{"formula": "Ti2WMoSe8", "sg": "Imm2, orthorhombic", "case": "As_Se (site 3 of 4), on 1 of 16 sublattice sites", "xc": "r2SCAN+D3(BJ)", "DOS near EF (about ±0.4 eV) [states/eV per atom]": 0.242}
{"formula": "tetragonal perovskite SrNbO3", "sg": "I4/mcm, tetragonal", "xc": "optB88-vdW", "DOS near EF (about ±0.4 eV) [states/eV per atom]": 0.254}
{"formula": "tetragonal MoB", "xc": "LDA", "DOS near EF (about ±0.4 eV) [states/eV per atom]": 0.358}
{"formula": "L10 VIr", "xc": "r2SCAN", "DOS near EF (about ±0.4 eV) [states/eV per atom]": 1.029}
{"formula": "Cu4BiP10", "sg": "R3m, rhombohedral", "xc": "vdW-DF3-opt2", "DOS near EF (about ±0.4 eV) [states/eV per atom]": 0.155}
{"formula": "MgZn3Zr4Rh4", "sg": "I4mm", "case": "-2.4% uniaxial strain along [001], other dimensions held", "xc": "optB88-vdW", "DOS near EF (about ±0.4 eV) [states/eV per atom]": 0.600}
{"formula": "TiTa2NiAl8", "sg": "Fmmm, orthorhombic", "case": "Fmmm ordered phase, 80% dissimilar pairs", "xc": "r2SCAN", "DOS near EF (about ±0.4 eV) [states/eV per atom]": 0.445, "energy relative to the Pmm2 ordering [meV per atom]": 40.06}
{"formula": "Co6HfTiNbSi6", "sg": "Fmm2, orthorhombic", "xc": "TM", "DOS near EF (about ±0.4 eV) [states/eV per atom]": 0.539}
{"formula": "Sc3SiC", "sg": "Pm-3m, cubic", "xc": "GAM", "DOS near EF (about ±0.4 eV) [states/eV per atom]": 0.419}
{"formula": "Zn9AlGa2", "sg": "P-1", "xc": "r2SCAN", "DOS near EF (about ±0.4 eV) [states/eV per atom]": 0.263, "maximum zone-centre phonon frequency ω_max of the modelled cell [cm-1]": 286.6}
{"formula": "MnCo5Ni2", "sg": "P4/mmm, tetragonal", "case": "V_Ni[0] (next to 12 Co), 32-site supercell", "xc": "r2SCAN", "DOS near EF (about ±0.4 eV) [states/eV per atom]": 0.753, "spin polarization near EF [%]": -61.68, "net magnetic moment of the simulation cell (spin only) [Bohr magnetons]": 56.64, "largest on-site spin moment [Bohr magnetons]": 3.586}
{"formula": "LaMnRuP2", "sg": "F222, orthorhombic", "xc": "r2SCAN", "DOS near EF (about ±0.4 eV) [states/eV per atom]": 0.612, "energy relative to the I-4m2 ordering [meV per atom]": -20.00}
{"formula": "Ru3AuAl4", "sg": "Pmmm", "case": "Co substituting for Ru (14-fold site), 1 in 12", "xc": "r2SCAN", "DOS near EF (about ±0.4 eV) [states/eV per atom]": 0.208}
{"formula": "Ca2Pt4Ga3Al", "sg": "P-4m2, tetragonal", "case": "V_Ca[0], 30-site supercell", "xc": "r2SCAN", "DOS near EF (about ±0.4 eV) [states/eV per atom]": 0.391}
{"formula": "V2S", "sg": "P4/nmm, tetragonal", "xc": "LDA", "DOS near EF (about ±0.4 eV) [states/eV per atom]": 0.734}
{"formula": "CdSn2S3", "sg": "I4/mmm, tetragonal", "case": "ordered, space group I4mm", "xc": "HSE06", "DOS near EF (about ±0.4 eV) [states/eV per atom]": 0.039}
{"formula": "NiTeO", "sg": "P4/nmm, tetragonal", "xc": "HSE06", "remark": "doubtful: it relaxed to a cell whose proportions differ from the given one's by over 8%", "DOS near EF (about ±0.4 eV) [states/eV per atom]": 0.093}
{"formula": "Sn2Si7C", "sg": "R3m", "case": "O substituting for C, 1 in 4", "xc": "r2SCAN+SOC", "DOS near EF (about ±0.4 eV) [states/eV per atom]": 0.101}
{"formula": "CaMgScAg3", "sg": "I4/mmm", "xc": "PBEsol", "DOS near EF (about ±0.4 eV) [states/eV per atom]": 0.589, "G_VRH [GPa]": 12.52, "isotropic Young's modulus in the Voigt–Reuss–Hill (VRH) scheme [GPa]": 35.20, "maximum zone-centre phonon frequency ω_max of the modelled cell [cm-1]": 223.8, "enthalpy of mixing ΔH_mix from the P4/mmm end members Ca2ScAg3 and Mg2ScAg3 [meV per atom]": 13.70, "ν_VRH": 0.405}
{"formula": "CuPtSb", "sg": "Cmce, orthorhombic", "xc": "PBEsol", "DOS near EF (about ±0.4 eV) [states/eV per atom]": 0.376, "G_VRH [GPa]": 42.23, "isotropic Young's modulus in the Voigt–Reuss–Hill (VRH) scheme [GPa]": 115.5, "ν_VRH": 0.367, "aggregate compressional wave velocity VP [km/s]": 4.065, "speed of sound (shear waves, polycrystal) [km/s]": 1.862}
{"formula": "ScHf3Ti2", "sg": "Amm2, orthorhombic", "xc": "AM05", "DOS near EF (about ±0.4 eV) [states/eV per atom]": 1.054}
{"formula": "CdNSe2S", "sg": "P-1, triclinic", "xc": "optB88-vdW", "DOS near EF (about ±0.4 eV) [states/eV per atom]": 0.197}
{"formula": "Mo2H", "sg": "I41/amd, tetragonal", "case": "keeping the V2H lattice", "xc": "r2SCAN", "DOS near EF (about ±0.4 eV) [states/eV per atom]": 0.637}
{"formula": "Ta2AlC", "sg": "Cm, monoclinic", "xc": "HSE03", "DOS near EF (about ±0.4 eV) [states/eV per atom]": 0.267}
{"formula": "Ti5Ge3", "sg": "Fmmm", "case": "neutral Ti vacancy (11-fold site), 32-atom cell", "xc": "PBEsol", "DOS near EF (about ±0.4 eV) [states/eV per atom]": 1.038}
{"formula": "AuCu7Sn8", "sg": "P-3m1, trigonal", "case": "V_Cu[0] (site 4 of 4), 48-site supercell", "xc": "r2SCAN+rVV10", "DOS near EF (about ±0.4 eV) [states/eV per atom]": 0.317}
{"formula": "Nb2MoReSe8", "sg": "P3m1, trigonal", "case": "(0001) biaxial strain, ε = -3%", "xc": "SCAN+rVV10", "DOS near EF (about ±0.4 eV) [states/eV per atom]": 0.544, "strain energy [meV per atom]": 26.77, "average of the two in-plane principal stresses (tension taken as positive) [GPa]": -6.249}
{"formula": "Ni3Sn-type Ti3In", "case": "Al_Ti, on 1 of 18 sublattice sites", "xc": "r2SCAN", "DOS near EF (about ±0.4 eV) [states/eV per atom]": 1.100}
{"formula": "CrAg4", "sg": "P-1, triclinic", "case": "keeping the CrPt4 lattice", "xc": "BEEF-vdW", "DOS near EF (about ±0.4 eV) [states/eV per atom]": 0.407, "largest on-site spin moment [Bohr magnetons]": 3.645}
{"formula": "Sc3SiO", "sg": "Pm-3m, cubic", "xc": "r2SCAN", "DOS near EF (about ±0.4 eV) [states/eV per atom]": 0.845, "maximum zone-centre phonon frequency ω_max of the modelled cell [cm-1]": 532.1}
{"formula": "PrBi2O4I", "sg": "P4/mmm, tetragonal", "case": "Bi_I[0], 32-site supercell", "xc": "PBEsol", "DOS near EF (about ±0.4 eV) [states/eV per atom]": 0.793, "spin polarization near EF [%]": 90.69, "net magnetic moment of the simulation cell (spin only) [Bohr magnetons]": 6.461, "largest on-site spin moment [Bohr magnetons]": 1.631}
{"formula": "Ag4SnSe5", "sg": "I4/m, tetragonal", "case": "Ag_Sn[0], 40-site supercell", "xc": "LDA", "DOS near EF (about ±0.4 eV) [states/eV per atom]": 0.456}